1. Nb5Ga13 (Cmmm): DFT (r2SCAN) ρ_calc 7.96 g cm⁻³, ΔE vs. competing phases -5 meV per atom, E_coh 4.20 eV per atom, electronic density of states at the Fermi level N(E_F) 0.29 per eV per atom
2. pyrochlore Y2V2O7: r²SCAN+U ρ_calc 5.20 g cm⁻³, ΔE vs. competing phases 40 meV per atom
3. CsCl-type MnHg (Pm-3m): DFT (r2SCAN) ρ_calc 11.62 g cm⁻³, E_coh 1.80 eV per atom, electronic density of states at the Fermi level N(E_F) 0.458 per eV per atom
4. lithium calcium magnesium nitride Li2CaMgN2 (I-42d): DFT (r2SCAN) ρ_calc 2.44 g cm⁻³, ΔE vs. competing phases 49 meV per atom, E_coh 3.48 eV per atom